When cubic CuNi4Se8 [#216] is calculated with DFT (r2SCAN), the nearest neighbours (Cu–Se) is 2.36 Å and the nearest neighbours (Ni–Se) is 2.37 Å. When chalcopyrite AgGaS2 [I-42d] is calculated with BEEF-vdW, the formation energy is -0.53 eV/atom. In experiments on it, the formation enthalpy is -302.8 kJ/mol (298 K, EMF). We ran r2SCAN+rVV10 on an amorphous solid of 10.0% Ga, 30.0% Ge, 60.0% Se by atoms (remark: a learned potential made the glass; this method failed its lab check; its conductivities tend to be low) and found that its Allen-Feldman thermal conductivity at 300 K is 0.188 W/(m K) and its thermal diffusivity at 300 K is 0.132 mm²/s. When orthorhombic ZnGa [#63] is calculated with DFT (r2SCAN), the states at the Fermi level per eV per atom of its element (Zn 3d) is 0.009, the states at the Fermi level per eV per atom of its element (Ga 4s) is 0.093 and the states at the Fermi level per eV per atom of its element (Ga 4p) is 0.25. When hafnium dissolved at low concentration in monoclinic CaGa4 [#12] is calculated with DFT (r2SCAN) (remark: it replaces Ga), the heat of solution at saturation is 1.60 eV and the change of volume is 11.2 Å³ per solute atom. When orthorhombic LaSbO2Se [#63] is calculated with DFT (r2SCAN), the calculated least direct gap with spin-orbit coupling is 2.81 eV. We ran r2SCAN+rVV10 on tetragonal La5Bi4As [#139] and found that its permittivity at 633 nm (ε1) is 9.3 and its permittivity at 633 nm (ε2) is 9.1. When orthorhombic Ba4Ir [#65] is calculated with r2SCAN+rVV10, the bulk modulus is 11 GPa. When HfZn2Al3 [Cmmm] is calculated with DFT (r2SCAN), the quadrupole coupling size (Zn) is 4.68 MHz and the highest NQR line (Zn) is 1.38 MHz. We ran DFT (r2SCAN) on AgFeCr4Se8 [F-43m] and found that its bulk modulus is 74 GPa. We ran DFT (r2SCAN) on rhombohedral TiW2Co9 [#166] and found that its bulk modulus is 268 GPa. When Li3Pu3VS8 [R-3m] is calculated with DFT (r2SCAN), the calculated band gap is 0.00 eV.